DFT results

When Y3Ga3Cr2O12 (Ia-3d) is calculated with HSE06, the calculated direct band gap is 4.86 eV.
We ran HSE06 on Cs3KSb2O5 (Cm) and found that its calculated direct band gap is 3.50 eV, its calculated band gap in the presence of spin-orbit coupling is 3.49 eV and its calculated direct band gap with SOC is 3.49 eV.
When Re3Cu3As4 (R-3) is calculated with HSE06, the calculated direct band gap is 0.54 eV.
We ran HSE06 on Fr2Zr(PO4)2 (P-3m1) and found that its calculated direct band gap is 5.92 eV, its calculated band gap in the presence of spin-orbit coupling is 5.88 eV and its calculated direct band gap with SOC is 5.88 eV.